Task: estimate the DFT-HSE06 result for In substituting for Al in Sr3Al2Sn4 in C2/m (1 in 6).
Answer: average DOS within approximately ±0.4 eV of the Fermi level 0.134 states/eV per atom

Q: What does r2SCAN+rVV10 give for a random mixed crystal of Mo$_x$Pt$_{1-x}$S$_2$ (x = 0.75) in R3m (remark: The cell didn't keep the structure that is given, since its atoms lie 0.32 Å (rms) from their sites, so its values are those of a distorted form)?
A: The average Mo–S bond length is 2.42 Å and the average Pt–S bond length is 2.57 Å.

Q: What does r2SCAN+rVV10 give for Ta-Te-O glass (cation ratio Ta:Te = 69:31) (remark: a learned potential made the glass)?
A: The mass density ρ$_m$ is 6.794 g/cc, the tensile modulus is 72.130 GPa, the ⟨CN_cation⟩ is 5.149, the average distance between bonded atoms is 1.954 Å and the energy of formation ΔE$_f$ is -2.490 eV atom⁻¹.

Q: What does DFT-r2SCAN give for SrPd$_4$Ga$_8$ in I4/mmm (remark: metallic, and in good metals electrons carry most of the heat)?
A: The K/G is 2.22, the longitudinal wave speed c$_L$ is 4.47 km/s, the shear sound velocity is 2.37 km/s, the average speed of sound is 2.65 km/s, the Debye temperature T$_D$ is 309 K and the κ$_{min}$ is 0.78 W/m·K.